Simulation summary

formula & space group & case & method & result \\
\hline
ordered PdGe0.5Si0.5 & P2_1/m, No. 11 & - & HSE06 & calculated band-gap energy 0.00 eV \\
AgHg2InS4 & Cm & - & r²SCAN+rVV10 & interband contribution to ε2 at 3 eV 3.9; interband contribution to ε2 at 5 eV 5.4 \\
YPt3Ga2 & P6_3/mmc, No. 194 & - & r2SCAN & orbital-resolved DOS at EF for Y 4d (eV⁻¹ per Y atom) 0.42; orbital-resolved DOS at EF for Pt 5d (eV⁻¹ per Pt atom) 0.24; orbital-resolved DOS at EF for Ga 4s (eV⁻¹ per Ga atom) 0.053; orbital-resolved DOS at EF for Ga 4p (eV⁻¹ per Ga atom) 0.23 \\
NaVSi2O6 & C2/c, No. 15 & - & r²SCAN+U & EFG Vzz (Na) 1.29 ×10²¹ V/m²; asymmetry parameter η of the Na EFG tensor 0.11; size of the Na NMR quadrupolar coupling CQ 3.24 MHz; position of the highest-frequency peak in the sodium NQR spectrum 1.62 MHz; EFG Vzz (V) -8.26 ×10²¹ V/m²; asymmetry parameter η of the V EFG tensor 0.01 \\
Mn2Sn & P6_3/mmc, No. 194 & - & r2SCAN & L* (CIELAB colour) 77; CIELAB red-green coordinate a* 3; CIELAB b* 5; C* (CIELAB color) 6 \\
Mn3Si & Fm-3m & (110) surface & r2SCAN & work function φ 4.74 eV \\
Ni2Co3O8 & P-1, No. 2 & - & r²SCAN+U & log-log slope of magnetic moment versus volume 0.75; incompressibility K 160 GPa \\
KCaScCl6 & P-31c, No. 163 & - & r²SCAN+rVV10 & K 3p orbital occupancy per atom 6.0; centroid of the occupied K 3p PDOS (E_VBM = 0) -10.77 eV; Sc 3d orbital occupancy per atom 1.5; Cl 3p orbital occupancy per atom 5.6; centroid of the occupied Cl 3p PDOS (E_VBM = 0) -1.05 eV \\